Computed values

compound; symmetry; case; functional; result; measured
K2WCl6; C2/m; -; r2SCAN+U; "mass density 3.20 g/cc; E_compound − E_competing phases -72 meV/atom"; -
Sc5Ni2Si; I4/mcm; no spin; DFT-PBE; "mass density 4.10 g/cc; cohesion energy 4.83 eV/atom; D(EF) 1.03 per eV per atom"; -
Mg₂SiO₄ (magnesium orthosilicate); P3̄m1; -; DFT (r2SCAN); "mass density 3.20 g/cc; E_compound − E_competing phases 66 meV/atom; cohesion energy 5.79 eV/atom"; Mg2SiO4 (orthorhombic, Pnma): density = 3.21 g/cm³ (298 K)
MnCr₄VS₈; P2/m; -; DFT (r2SCAN); "mass density 3.94 g/cc; E_compound − E_competing phases 29 meV/atom; cohesion energy 4.35 eV/atom"; -
TiVH₄; R3̄m; -; DFT (r2SCAN); "mass density 4.18 g/cc; E_compound − E_competing phases 19 meV/atom; cohesion energy 3.51 eV/atom; D(EF) 0.40 per eV per atom"; -
LiPtAs; P6₃/mmc; -; DFT (r2SCAN); "mass density 10.13 g/cc; cohesion energy 3.97 eV/atom; D(EF) 0.34 per eV per atom"; -
GaSiTe; R3̄m; -; r2SCAN+D4; "mass density 4.67 g/cc; E_compound − E_competing phases 26 meV/atom"; -
YMnPO; P4/nmm; -; DFT (r2SCAN); "mass density 4.90 g/cc; E_compound − E_competing phases -52 meV/atom; cohesion energy 5.60 eV/atom"; -
UMgOs2; Fm-3m; -; DFT-PBE; "mass density 15.16 g/cc; E_compound − E_competing phases 161 meV/atom; cohesion energy 6.09 eV/atom; D(EF) 1.48 per eV per atom"; -
Hg₂AuTe₂F; P1̄; -; r2SCAN+D4; mass density 9.34 g/cc; -
YAlGe; Pnma; -; DFT (r2SCAN); "mass density 5.16 g/cc; E_compound − E_competing phases 74 meV/atom; cohesion energy 4.51 eV/atom; D(EF) 0.20 per eV per atom"; -
Ta₃Be₂; P4/mbm; -; DFT (r2SCAN); "mass density 13.24 g/cc; E_compound − E_competing phases -4 meV/atom; cohesion energy 6.50 eV/atom; D(EF) 0.69 per eV per atom"; density = 13.27 g/cm³ (X-ray density)
LiHoAs2; P4/nmm; -; DFT-PBE; "mass density 6.84 g/cc; D(EF) 0.20 per eV per atom"; -
CrAsO₄ (chromium arsenate); P2₁/c; -; r2SCAN+U; "mass density 5.54 g/cc; E_compound − E_competing phases -62 meV/atom"; -
KCu4S3; P4/mmm; -; r2SCAN+rVV10; "mass density 4.78 g/cc; E_compound − E_competing phases -1 meV/atom; cohesion energy 3.86 eV/atom; D(EF) 0.41 per eV per atom"; density = 4.565 g/cm³ (tetragonal, X-ray density)
Cs₂Li₂FeO₄; C2/m; -; DFT (r2SCAN); "mass density 4.59 g/cc; cohesion energy 3.97 eV/atom"; -
D019 WCo₃; P6₃/mmc; -; DFT (r2SCAN); "mass density 13.02 g/cc; E_compound − E_competing phases 88 meV/atom; cohesion energy 5.45 eV/atom; D(EF) 0.67 per eV per atom"; -
Hf3OsC2; P-3m1; -; DFT (r2SCAN); "mass density 14.52 g/cc; E_compound − E_competing phases 248 meV/atom; cohesion energy 7.81 eV/atom; D(EF) 0.40 per eV per atom"; -
Na₂MoO₃S; P2₁/m; -; r2SCAN+rVV10; "mass density 3.10 g/cc; E_compound − E_competing phases 54 meV/atom; cohesion energy 4.74 eV/atom"; -
OsZn₂H₆; Fm3̄m; -; r2SCAN+rVV10; "mass density 7.98 g/cc; E_compound − E_competing phases 53 meV/atom; cohesion energy 2.85 eV/atom"; -
SrCa₃O₄; Cmmm; -; r2SCAN+rVV10; "mass density 3.89 g/cc; E_compound − E_competing phases 29 meV/atom; cohesion energy 5.69 eV/atom"; -
antifluorite sodium sulfide; -; -; DFT (r2SCAN); "mass density 1.88 g/cc; E_compound − E_competing phases -602 meV/atom; cohesion energy 2.98 eV/atom"; density = 1.86 g/cm³ (printed as specific gravity), cohesive energy = 204.7 kcal/mol
LaRuC₂; Cmcm; -; DFT (r2SCAN); "mass density 7.64 g/cc; cohesion energy 6.63 eV/atom; D(EF) 0.51 per eV per atom"; -
KNO3; R3m; -; r2SCAN+rVV10; "mass density 2.36 g/cc; E_compound − E_competing phases 7 meV/atom; cohesion energy 3.96 eV/atom"; KNO3 (Pnma): density = 2.1 g/cm³ (298 K), cohesive energy = 1804.1 kJ/mol (298 K)